Mobile holes (h⁺) in Li3VO4·8H2O (P1) was studied in HSE06 with spin–orbit coupling (remark: The holes are so heavy that they may hop rather than move in bands, which the calculation assumes), where its Seebeck coefficient at 900 K and a carrier concentration of 1e+18 cm⁻³ equals 847 uV/K, its Seebeck coefficient at 900 K and a carrier concentration of 1e+19 cm⁻³ equals 649 uV/K, its Seebeck coefficient at 900 K and a carrier concentration of 1e+20 cm⁻³ equals 450 uV/K and its Seebeck coefficient at 900 K and a carrier concentration of 1e+21 cm⁻³ equals 250 uV/K.

La2SrTe3 (P-3m1) was studied in HSE06, where its computed bandgap energy equals 0.00 eV.